According to r2SCAN meta-GGA, Li3P11 (Cm) has a volume of the unit cell (28 atoms) of 581.0 Å³. At the vdW-DF-cx level, tetragonal CHN shows a volume of the conventional unit cell of 81.14 Å³ and a number of formula units Z of 2. At the r2SCAN meta-GGA level, FrRb4Au5 (P4/mmm, tetragonal) shows a unit-cell volume of 356.4 Å³, a number of atoms in the cell of 10 and a volume per atom of 35.64 Å³. According to r2SCAN+rVV10, Ta3MoSe2 (P4mm) has a volume of the unit cell (Z = 1) of 112.3 Å³. At the r2SCAN meta-GGA level, MgHg3STe3 (Pmm2) shows a unit cell volume of 256.5 Å³ and a number of formula units Z of 1. At the r2SCAN+U level, PdCrF6 (I4/m, tetragonal) shows a unit cell volume (16 atoms) of 223.7 Å³. At the GGA-PBEsol level, Ga3AlPN3 (Pm) shows a cell volume of 104.2 Å³ and a number of atoms in the cell of 8. At the r2SCAN+rVV10 level, matlockite-type BaBrF (P4/nmm) shows a unit cell volume (6 atoms) of 149.6 Å³.